DFT results

Ba3PtAg2 (P2/m) by r²SCAN => distance to the convex hull 107 meV per atom, cohesive energy Ec 3.32 eV per atom, total density of states (TDOS) at EF 0.63 per eV per atom, bare Sommerfeld coefficient 8.94 mJ/(mol K²), crystal density 6.33 g/cm3, DFT+SOC formation energy -0.374 eV per atom
Pu4PI5 (C2/m) by r2SCAN+U => distance to the convex hull 0.0 meV per atom, total density of states (TDOS) at EF 0.87 per eV per atom, bare Sommerfeld coefficient 20.6 mJ/(mol K²), crystal density 7.43 g/cm3, DOS(EF) (with SOC) 1.06 per eV per atom
ordered Zr0.5Ti0.5W2 (F-43m) by r²SCAN => distance to the convex hull 65 meV per atom, cohesive energy Ec 7.08 eV per atom, total density of states (TDOS) at EF 0.38 per eV per atom, bare Sommerfeld coefficient 2.67 mJ/(mol K²), crystal density 13.55 g/cm3, DFT+SOC formation energy -0.021 eV per atom
Mn6GaGe (P-6m2) by r²SCAN => distance to the convex hull 31 meV per atom, cohesive energy Ec 3.39 eV per atom, total density of states (TDOS) at EF 0.63 per eV per atom, bare Sommerfeld coefficient 11.92 mJ/(mol K²), crystal density 7.09 g/cm3
Ni2InSn (Pmm2) by r²SCAN => distance to the convex hull 30 meV per atom, cohesive energy Ec 3.95 eV per atom, total density of states (TDOS) at EF 0.52 per eV per atom, bare Sommerfeld coefficient 4.92 mJ/(mol K²), crystal density 8.58 g/cm3, DFT+SOC formation energy -0.213 eV per atom
Ba3Pd3Ga8 (Immm) by r²SCAN => distance to the convex hull 63 meV per atom, cohesive energy Ec 3.51 eV per atom, total density of states (TDOS) at EF 0.26 per eV per atom, bare Sommerfeld coefficient 8.5 mJ/(mol K²), crystal density 6.77 g/cm3
AuF5 (C2/c) by r2SCAN+rVV10 => distance to the convex hull 85 meV per atom, cohesive energy Ec 2.26 eV per atom, total density of states (TDOS) at EF 0.47 per eV per atom, bare Sommerfeld coefficient 6.60 mJ/(mol K²), crystal density 5.95 g/cm3, DFT+SOC formation energy -0.928 eV per atom
Fr4Ag3Cl10 (I4/mmm) by r2SCAN+rVV10 => distance to the convex hull 8 meV per atom, total density of states (TDOS) at EF 0.28 per eV per atom, bare Sommerfeld coefficient 11.2 mJ/(mol K²), crystal density 5.24 g/cm3, DFT+SOC formation energy -1.479 eV per atom
CaLa2Ni2 (P4/mbm) by r²SCAN => distance to the convex hull 75 meV per atom, cohesive energy Ec 3.99 eV per atom, total density of states (TDOS) at EF 0.90 per eV per atom, bare Sommerfeld coefficient 10.55 mJ/(mol K²), crystal density 5.78 g/cm3
Sc6Ni2Ge (Immm) by r²SCAN => distance to the convex hull 41 meV per atom, cohesive energy Ec 4.61 eV per atom, total density of states (TDOS) at EF 0.62 per eV per atom, bare Sommerfeld coefficient 13.23 mJ/(mol K²), crystal density 4.34 g/cm3
MgPd7As2Te2 (I4/mmm) by r²SCAN => distance to the convex hull 74 meV per atom, cohesive energy Ec 3.81 eV per atom, total density of states (TDOS) at EF 0.41 per eV per atom, bare Sommerfeld coefficient 11.6 mJ/(mol K²), crystal density 8.53 g/cm3, DFT+SOC formation energy -0.415 eV per atom
La4NiAg3 (P4/mmm) by r²SCAN => distance to the convex hull 38 meV per atom, cohesive energy Ec 3.86 eV per atom, total density of states (TDOS) at EF 0.92 per eV per atom, bare Sommerfeld coefficient 17.36 mJ/(mol K²), crystal density 7.44 g/cm3
AgMnTe2 (Ibam) by r2SCAN+rVV10 => distance to the convex hull 75 meV per atom, cohesive energy Ec 3.16 eV per atom, total density of states (TDOS) at EF 0.30 per eV per atom, bare Sommerfeld coefficient 2.80 mJ/(mol K²), crystal density 6.32 g/cm3, DFT+SOC formation energy -0.248 eV per atom
ordered Na1.5Li0.5SbS3 (C2/m) by r²SCAN => distance to the convex hull 54 meV per atom, cohesive energy Ec 3.16 eV per atom, total density of states (TDOS) at EF 0.45 per eV per atom, bare Sommerfeld coefficient 6.30 mJ/(mol K²), crystal density 3.39 g/cm3, DFT+SOC formation energy -0.849 eV per atom
KLiRhCl6 (P312) by r2SCAN+rVV10 => distance to the convex hull 72 meV per atom, cohesive energy Ec 3.17 eV per atom, total density of states (TDOS) at EF 0.37 per eV per atom, bare Sommerfeld coefficient 7.92 mJ/(mol K²), crystal density 2.60 g/cm3
Ba5In (C2/m) by r²SCAN => distance to the convex hull 24 meV per atom, cohesive energy Ec 2.31 eV per atom, total density of states (TDOS) at EF 0.89 per eV per atom, bare Sommerfeld coefficient 12.60 mJ/(mol K²), crystal density 3.88 g/cm3
CaAg2Zn10 (Fmmm) by r²SCAN => distance to the convex hull 72 meV per atom, cohesive energy Ec 1.85 eV per atom, total density of states (TDOS) at EF 0.35 per eV per atom, bare Sommerfeld coefficient 10.8 mJ/(mol K²), crystal density 7.17 g/cm3
SrHgSn (P63mc) by r²SCAN => distance to the convex hull 0.0 meV per atom, cohesive energy Ec 2.48 eV per atom, total density of states (TDOS) at EF 0.08 per eV per atom, bare Sommerfeld coefficient 0.57 mJ/(mol K²), crystal density 7.69 g/cm3, DFT+SOC formation energy -0.677 eV per atom
HfGa3 (I4/mmm) by r²SCAN => distance to the convex hull 0.0 meV per atom, cohesive energy Ec 4.13 eV per atom, total density of states (TDOS) at EF 0.23 per eV per atom, bare Sommerfeld coefficient 2.12 mJ/(mol K²), crystal density 9.64 g/cm3, DFT+SOC formation energy -0.409 eV per atom
LaMg5In7 (Imm2) by r²SCAN => distance to the convex hull 38 meV per atom, cohesive energy Ec 2.49 eV per atom, total density of states (TDOS) at EF 0.38 per eV per atom, bare Sommerfeld coefficient 11.4 mJ/(mol K²), crystal density 5.56 g/cm3
WCoNi2 (I-4m2) by r²SCAN => distance to the convex hull 61 meV per atom, cohesive energy Ec 5.48 eV per atom, total density of states (TDOS) at EF 0.61 per eV per atom, bare Sommerfeld coefficient 5.72 mJ/(mol K²), crystal density 12.91 g/cm3, DFT+SOC formation energy 0.021 eV per atom
ScNi (Cmcm) by r²SCAN => distance to the convex hull 27 meV per atom, cohesive energy Ec 4.78 eV per atom, total density of states (TDOS) at EF 0.72 per eV per atom, bare Sommerfeld coefficient 3.42 mJ/(mol K²), crystal density 5.28 g/cm3
Mo2TcSe4 (P-1) by r²SCAN => distance to the convex hull 0.0 meV per atom, cohesive energy Ec 4.61 eV per atom, total density of states (TDOS) at EF 0.14 per eV per atom, bare Sommerfeld coefficient 2.38 mJ/(mol K²), crystal density 6.52 g/cm3
Ca3Mg4Sn4 (Immm) by r²SCAN => distance to the convex hull 14 meV per atom, cohesive energy Ec 2.93 eV per atom, total density of states (TDOS) at EF 0.13 per eV per atom, bare Sommerfeld coefficient 3.5 mJ/(mol K²), crystal density 3.95 g/cm3, DFT+SOC formation energy -0.557 eV per atom